Calculations on Na3POSe3 (Cmc21, orthorhombic) with HSE06 yield a calculated Eg^dir of 3.00 eV and a bandgap calculated with spin–orbit coupling (SOC) of 2.99 eV.
Calculations on NaGa3Se5 (P21/c, monoclinic) with HSE06 yield a calculated Eg^dir of 2.66 eV.
With HSE06, we obtain for La3CoInS7 (P63, hexagonal) a calculated Eg^dir of 2.18 eV.
With HSE06, we obtain for KCo(HCO2)3 (P6322, hexagonal) a calculated Eg^dir of 4.94 eV.
With r2SCAN+U, we obtain for SrCrF4 (I4/mcm) a calculated Eg^dir of 3.26 eV.
With r2SCAN+rVV10, we obtain for Li2TlNp3Se6 (C2/m, monoclinic) a calculated Eg^dir of 0.81 eV.
Calculations on Zn2In2O5 (R3m, rhombohedral) with HSE06 yield a calculated Eg^dir of 2.46 eV and a bandgap calculated with spin–orbit coupling (SOC) of 2.44 eV. Experiment gives Zn2In2O5 (phase not stated) a band gap of 2.8 eV (n-type conducting).
Calculations on Fe9Ti7O24 (P1) with HSE06 yield a calculated Eg^dir of 1.73 eV.